Computed values

Nb₃InB₂ (P6₃/mmc, #194); r2SCAN; unit cell volume 182.6 Å³; number of atoms in the cell 12
Zr₄IrZn₃ (Pmmm, #47); PBEsol; cell volume (8 atoms) 141.0 Å³; volume per atom 17.63 Å³
SrNbNO₂ (Ima2, #46); MS2; volume of the unit cell (20 atoms) 272.8 Å³
ScSnS₂Br (Pnma, #62); PBE; volume of the conventional unit cell 534.6 Å³; number of formula units Z 4; volume per atom 26.73 Å³
alpha-Ta₂C; MACE-MPA-0 (machine-learned potential); volume of the conventional unit cell (3 atoms) 41.46 Å³
Sc₃RuAl₂ (P4/mmm, #123); mBEEF; volume of the unit cell 109.3 Å³; number of formula units Z 1
Sn2SiGe3 (P3m1); PBEsol; volume of the conventional unit cell 156.4 Å³; number of atoms in the cell 6
BaCuTeF (P4/nmm, #129); BLYP; conventional cell volume (8 atoms) 200.6 Å³; volume per atom 25.07 Å³
Mg₂C₃ (C2/m, #12); r2SCAN; unit-cell volume (10 atoms) 108.4 Å³
Cd3PAs (Cmme); PET-MAD-S 1.6 (machine-learned potential); unit cell volume 495.0 Å³; number of atoms in the cell 20; volume per atom 24.75 Å³
Y4GeSiTe2 (P2/m); r2SCAN+rVV10; volume of the conventional unit cell 218.6 Å³; number of atoms in the cell 8
wurtzite SiGe (P63mc); LDA; unit cell volume 82.27 Å³; number of atoms in the cell 4
sphalerite (ZnS); r2SCAN; conventional cell volume 156.3 Å³; number of atoms in the cell 8
defect chalcopyrite HgAl₂S₄; LDA; conventional cell volume (14 atoms) 299.4 Å³
KCdBiCl₆ (P312, #149); r2SCAN; unit-cell volume (9 atoms) 283.6 Å³
CoPO₄ (Pca2₁, #29); r2SCAN+U; conventional cell volume 716.2 Å³; number of atoms in the cell 48
ZrPt₃Ge₂Si₂ (Pm, #6); r2SCAN; volume of the conventional unit cell 134.7 Å³; number of formula units Z 1
SmYGe₂ (Cmcm, #63); r2SCAN; conventional cell volume (Z = 4) 375.7 Å³
GaSc2N3 (P3m1); r2SCAN; cell volume V 151.3 Å³; number of formula units Z 2
zinc-blende InP (F-43m); HSEsol; cell volume 200.3 Å³; number of atoms in the cell 8; volume per atom 25.04 Å³
Cr3Si-type Nb₃Sb; r2SCAN; cell volume (8 atoms) 147.3 Å³; volume per atom 18.41 Å³
Na₂Rh₉Tl₂Pb₆ (P6/mmm, #191); r2SCAN; unit cell volume (19 atoms) 377.7 Å³
P₂Br₄ (P1̄, #2); r2SCAN+D4; unit-cell volume 189.6 Å³; number of formula units Z 1; volume per atom 31.60 Å³
diamond cubic Si; GFN1-xTB (tight binding); unit cell volume (8 atoms) 175.9 Å³; volume per atom 21.98 Å³